Within r²SCAN+rVV10, triclinic barium hexafluorophosphate (P-1) is found to have an exfoliation energy of 11.2 meV/Å².

Within r²SCAN+D4, tetragonal germanium disulfide (P42/nmc) is found to have an exfoliation energy of 15.7 meV/Å², a depth of a free layer's highest filled level below the vacuum's of 5.92 eV, a net moment of a free layer of 0 μB per nm², a computed excess of a free layer's least direct gap over its band gap of 0.21 eV and a computed excess of a free layer's band gap over the crystal's of 0.37 eV.

rhombohedral bismuth antimonide (R3m) was studied in r²SCAN+rVV10, where its exfoliation energy equals 27.3 meV/Å² and its exfoliation energy without the dispersion term equals 13.4 meV/Å².

monoclinic SrSnI4 (C2/m) was studied in r²SCAN+rVV10, where its exfoliation energy equals 10.3 meV/Å².

trigonal PbBiInTe4 (P3m1) was studied in r²SCAN+rVV10, where its exfoliation energy equals 18.9 meV/Å².

Within r²SCAN+rVV10, trigonal AgSnSb2Te5 (P3m1) is found to have an exfoliation energy of 38.2 meV/Å² and an exfoliation energy without the dispersion term of 17.9 meV/Å².

rhombohedral Ac2BiBr2 (R-3m) was studied in vdW-DF3-opt2, where its exfoliation energy equals 13.3 meV/Å².

Within r²SCAN+rVV10, rhombohedral GdSBr (R-3m) is found to have an exfoliation energy of 11.8 meV/Å².

Within optB86b-vdW, orthorhombic Cd(NH2)I (Pmm2) is found to have an exfoliation energy of 30.0 meV/Å².

Within r²SCAN+rVV10, Cr3TeBr7 (P3m1) is found to have an exfoliation energy of 13.9 meV/Å².

Within r²SCAN+D4, ZrH4Si2O4 (P-4m2) is found to have an exfoliation energy of 10.7 meV/Å².

monoclinic ThHfTe5 (P21/m) was studied in r²SCAN+rVV10, where its exfoliation energy equals 21.6 meV/Å².